Q: What does phonons at Γ and the response to a field (r²SCAN+rVV10) give for tetragonal AgI (P4/nmm)?
A: The static dielectric constant ε_s (AMSET input) is 8.3 and the effective PO phonon energy ħω_PO is 12 meV.